Simulation summary

With r2SCAN meta-GGA, we obtain for Fe3PtO [Pm-3m] an absolute local spin moment on Fe including SOC of 3.05 μ_B, an absolute local spin moment on Pt including SOC of 0.47 μ_B, an absolute local spin moment on O including SOC of 0.20 μ_B and a net μ_spin (SOC) of 10.09 μB per formula unit.
Calculations on FeRuIr [Imm2] with r2SCAN meta-GGA yield an absolute local spin moment on Fe including SOC of 2.91 μ_B.
Calculations on AgMn(IO3)3 [P-1] with r2SCAN+rVV10 yield an absolute local spin moment on Mn including SOC of 4.08 μ_B.
With r2SCAN meta-GGA, we obtain for Li3CmS3 [R-3] an abs(ms) on Cm (SOC) of 6.51 μ_B.
With r2SCAN meta-GGA, we obtain for CrPd3Au12 [P4/mmm] an absolute local spin moment on Cr including SOC of 3.84 μ_B.
With r2SCAN meta-GGA, we obtain for SrZnCmRuO6 [Pc] an abs(ms) on Cm (SOC) of 6.19 μ_B and an absolute local spin moment on Ru including SOC of 1.53 μ_B.
Calculations on Ta2MnFe [P4/mmm] with r2SCAN meta-GGA yield an absolute local spin moment on Fe including SOC of 1.52 μ_B and a net μ_spin (SOC) of 0.90 μB per formula unit.
With r2SCAN meta-GGA, we obtain for CsNpO2(CO3) [P63/mmc] an absolute local spin moment on Np including SOC of 1.49 μ_B.
With r2SCAN+U, we obtain for Ba2PdPuO6 [R-3] an absolute local spin moment on Pu including SOC of 3.23 μ_B and a net μ_spin (SOC) of 3.82 μB per formula unit.
Calculations on TaNbS4 [P-6m2] with r2SCAN+rVV10 yield an absolute local spin moment on Ta including SOC of 0.29 μ_B, an absolute local spin moment on Nb including SOC of 0.44 μ_B and a net μ_spin (SOC) of 1.46 μB per formula unit.
With r2SCAN meta-GGA, we obtain for NaFeUN3 [P21/m] an absolute local spin moment on Fe including SOC of 2.22 μ_B and an absolute local spin moment on U including SOC of 0.88 μ_B.
Calculations on UGeO4 [I41/amd] with r2SCAN+U yield an absolute local spin moment on U including SOC of 1.57 μ_B.